{"compound": "Ba2Ta2TeO10", "space_group": "No. 61", "system": "temperature: 600 K", "method": "DFT (r2SCAN)", "a-axis lattice thermal conductivity of a single 100 nm grain [W/(m K)]": 1.6, "lattice thermal conductivity along the b axis within a single 100 nm grain [W/(m K)]": 0.87, "c-axis κ_ph within one 100 nm crystallite [W/(m K)]": 1.3}
{"compound": "rock-salt ZnTe", "method": "LDA (VWN)", "computed energy band gap [eV]": 0.00, "measured": "ZnTe (phase not stated): band gap = 2.26 eV (300 K, direct; zincblende and wurtzite not distinguished)"}